{"formula": "trigonal K3YV2O8", "sg": "P-3m1", "case": "p-type transport", "xc": "r2SCAN+SOC", "S (900 K, doping 1e+18 cm⁻³) [μV K⁻¹]": 855, "S (900 K, doping 1e+19 cm⁻³) [μV K⁻¹]": 656, "S (900 K, doping 1e+20 cm⁻³) [μV K⁻¹]": 458, "S (900 K, doping 1e+21 cm⁻³) [μV K⁻¹]": 259}
{"formula": "orthorhombic Cs2SiP2", "sg": "Ibam", "case": "mobile electrons", "xc": "HSE06+SOC", "S (900 K, doping 1e+18 cm⁻³) [μV K⁻¹]": -736, "S (900 K, doping 1e+19 cm⁻³) [μV K⁻¹]": -538, "S (900 K, doping 1e+20 cm⁻³) [μV K⁻¹]": -340, "S (900 K, doping 1e+21 cm⁻³) [μV K⁻¹]": -151}
{"formula": "hexagonal ErH3", "case": "mobile electrons", "xc": "r2SCAN+SOC", "remark": "The undoped crystal's own electrons and holes change the coefficient by 10 μV/K or more up to 10¹⁹ per cm³ at 300 K, up to 10²⁰ at 600 K and up to 10²⁰ at 900 K, and the second set's often at heavier doping and lower temperature too. Those values, of which some even have their sign reversed, hang on the gap, and on giving electrons and holes the same relaxation time. r2SCAN can close a real gap. In the DFT code and without spin-orbit coupling, HSE06 gives these bands a gap of 0.15 eV", "S (900 K, doping 1e+18 cm⁻³) [μV K⁻¹]": 9, "S (900 K, doping 1e+19 cm⁻³) [μV K⁻¹]": -3, "S (900 K, doping 1e+20 cm⁻³) [μV K⁻¹]": -86}
{"formula": "BiTa3O9", "sg": "P21/m", "case": "holes", "xc": "r2SCAN+SOC", "S (900 K, doping 1e+18 cm⁻³) [μV K⁻¹]": 766, "S (900 K, doping 1e+19 cm⁻³) [μV K⁻¹]": 567, "S (900 K, doping 1e+20 cm⁻³) [μV K⁻¹]": 369, "S (900 K, doping 1e+21 cm⁻³) [μV K⁻¹]": 172}
{"formula": "tetragonal Cs2PdI2Cl4", "sg": "I4/mmm", "case": "mobile electrons", "xc": "r2SCAN+SOC", "remark": "The undoped crystal's own electrons and holes change the coefficient by 10 μV/K or more up to 10¹⁹ per cm³ at 900 K, and the second set's often at heavier doping and lower temperature too. Those values hang on the gap, and on giving electrons and holes the same relaxation time. r2SCAN usually makes a gap too narrow. HSE06 gives these bands a gap of 1.30 eV", "S (900 K, doping 1e+18 cm⁻³) [μV K⁻¹]": -441, "S (900 K, doping 1e+19 cm⁻³) [μV K⁻¹]": -426, "S (900 K, doping 1e+20 cm⁻³) [μV K⁻¹]": -251, "S (900 K, doping 1e+21 cm⁻³) [μV K⁻¹]": -67}
{"formula": "tetragonal Li2SnF6", "sg": "P4_2/mnm", "case": "mobile electrons", "xc": "r2SCAN+SOC", "S (900 K, doping 1e+18 cm⁻³) [μV K⁻¹]": -607, "S (900 K, doping 1e+19 cm⁻³) [μV K⁻¹]": -410, "S (900 K, doping 1e+20 cm⁻³) [μV K⁻¹]": -219, "S (900 K, doping 1e+21 cm⁻³) [μV K⁻¹]": -68}
{"formula": "tetragonal CsPbBr3", "sg": "P4/mbm", "case": "p-type transport", "xc": "r2SCAN+SOC", "S (900 K, doping 1e+18 cm⁻³) [μV K⁻¹]": 452, "S (900 K, doping 1e+19 cm⁻³) [μV K⁻¹]": 261, "S (900 K, doping 1e+20 cm⁻³) [μV K⁻¹]": 115}
{"formula": "triclinic Sc(NH3)Br3", "sg": "P-1", "case": "mobile electrons", "xc": "HSE06+SOC", "S (900 K, doping 1e+18 cm⁻³) [μV K⁻¹]": -782, "S (900 K, doping 1e+19 cm⁻³) [μV K⁻¹]": -584, "S (900 K, doping 1e+20 cm⁻³) [μV K⁻¹]": -385, "S (900 K, doping 1e+21 cm⁻³) [μV K⁻¹]": -187}
{"formula": "tetragonal PbZrO3", "sg": "P4mm", "case": "mobile electrons", "xc": "HSE06+SOC", "S (900 K, doping 1e+18 cm⁻³) [μV K⁻¹]": -508, "S (900 K, doping 1e+19 cm⁻³) [μV K⁻¹]": -312, "S (900 K, doping 1e+20 cm⁻³) [μV K⁻¹]": -135}
{"formula": "rhombohedral ScSb3Te6", "sg": "R-3m", "case": "mobile electrons", "xc": "r2SCAN+SOC", "remark": "The undoped crystal's own electrons and holes change the coefficient by 10 μV/K or more up to 10¹⁸ per cm³ at 600 K and up to 10¹⁹ at 900 K, and the second set's often at heavier doping and lower temperature too. Those values hang on the gap, and on giving electrons and holes the same relaxation time. r2SCAN usually makes a gap too narrow. HSE06 gives these bands a gap of 0.87 eV", "S (900 K, doping 1e+18 cm⁻³) [μV K⁻¹]": -96, "S (900 K, doping 1e+19 cm⁻³) [μV K⁻¹]": -326, "S (900 K, doping 1e+20 cm⁻³) [μV K⁻¹]": -279, "S (900 K, doping 1e+21 cm⁻³) [μV K⁻¹]": -114}
{"formula": "CuSiAsS", "sg": "R3m", "case": "electrons", "xc": "r2SCAN+SOC", "remark": "The undoped crystal's own electrons and holes change the coefficient by 10 μV/K or more up to 10¹⁹ per cm³ at 600 K and up to 10¹⁹ at 900 K, and the second set's often at heavier doping and lower temperature too. Those values hang on the gap, and on giving electrons and holes the same relaxation time. r2SCAN usually makes a gap too narrow. HSE06 gives these bands a gap of 0.99 eV", "S (900 K, doping 1e+18 cm⁻³) [μV K⁻¹]": -180, "S (900 K, doping 1e+19 cm⁻³) [μV K⁻¹]": -244, "S (900 K, doping 1e+20 cm⁻³) [μV K⁻¹]": -258, "S (900 K, doping 1e+21 cm⁻³) [μV K⁻¹]": -120}
{"formula": "AgZnVO4", "sg": "I-4", "case": "electrons", "xc": "r2SCAN+SOC", "S (900 K, doping 1e+18 cm⁻³) [μV K⁻¹]": -715, "S (900 K, doping 1e+19 cm⁻³) [μV K⁻¹]": -517, "S (900 K, doping 1e+20 cm⁻³) [μV K⁻¹]": -322, "S (900 K, doping 1e+21 cm⁻³) [μV K⁻¹]": -149}
{"formula": "monoclinic SrBi2F8", "sg": "C2/m", "case": "p-type transport", "xc": "r2SCAN+SOC", "S (900 K, doping 1e+18 cm⁻³) [μV K⁻¹]": 760, "S (900 K, doping 1e+19 cm⁻³) [μV K⁻¹]": 562, "S (900 K, doping 1e+20 cm⁻³) [μV K⁻¹]": 364, "S (900 K, doping 1e+21 cm⁻³) [μV K⁻¹]": 171}
{"formula": "tetragonal AgAl5Te8", "sg": "P-42m", "case": "p-type transport", "xc": "r2SCAN+SOC", "remark": "The undoped crystal's own electrons and holes change the coefficient by 10 μV/K or more up to 10¹⁸ per cm³ at 900 K, and the second set's often at heavier doping and lower temperature too. Those values hang on the gap, and on giving electrons and holes the same relaxation time. r2SCAN usually makes a gap too narrow. HSE06 gives these bands a gap of 1.63 eV", "S (900 K, doping 1e+18 cm⁻³) [μV K⁻¹]": 709, "S (900 K, doping 1e+19 cm⁻³) [μV K⁻¹]": 526, "S (900 K, doping 1e+20 cm⁻³) [μV K⁻¹]": 328, "S (900 K, doping 1e+21 cm⁻³) [μV K⁻¹]": 132}
{"formula": "W3MoS8", "sg": "P-6m2", "case": "holes", "xc": "HSE06+SOC", "S (900 K, doping 1e+18 cm⁻³) [μV K⁻¹]": 582, "S (900 K, doping 1e+19 cm⁻³) [μV K⁻¹]": 386, "S (900 K, doping 1e+20 cm⁻³) [μV K⁻¹]": 202, "S (900 K, doping 1e+21 cm⁻³) [μV K⁻¹]": 88}
{"formula": "orthorhombic TiRhAs", "sg": "Pnma", "case": "mobile electrons", "xc": "r2SCAN+SOC", "remark": "The undoped crystal's own electrons and holes change the coefficient by 10 μV/K or more up to 10²⁰ per cm³ at 300 K, up to 10²¹ at 600 K and up to 10²¹ at 900 K, and the second set's often at heavier doping and lower temperature too. Those values, of which some even have their sign reversed, hang on the overlap, and on giving electrons and holes the same relaxation time. r2SCAN can close a real gap. HSE06 gives these bands no gap", "S (900 K, doping 1e+18 cm⁻³) [μV K⁻¹]": 14, "S (900 K, doping 1e+19 cm⁻³) [μV K⁻¹]": 14, "S (900 K, doping 1e+20 cm⁻³) [μV K⁻¹]": 9, "S (900 K, doping 1e+21 cm⁻³) [μV K⁻¹]": -26}